Calculated properties

formula  space group  case  functional  remark  energy relative to the ferromagnetic start [meV per Fe atom]
FeHf4Zn3  No. 123  spin polarisation off  HSE06  doubtful: it includes the strain energy of another functional's geometry  425.8